DFT results

PBEsol gives zinc-blende CdSe [F-43m] a cell parameter a of 6.090 Å, a mass density of 5.629 g/cm³, a mean nearest-neighbor separation of 2.637 Å, a shortest Se nearest-neighbour distance of 2.637 Å and a distance from selenium to the furthest atom in its first coordination sphere of 2.637 Å. Experimentally, it has a = 6.05 Å (cubic, 300 K) and a density of 5.74 g/cm³ (zincblende, 300 K).
r²SCAN predicts that Ag2O3 [Fdd2] has a mass density of 7.00 g/cm³, a signed distance to the hull of all other phases (positive above) of 86 meV/atom and a crystal binding energy relative to isolated atoms of 2.90 eV atom⁻¹. When it is measured, the density is 7.084 g/cm³.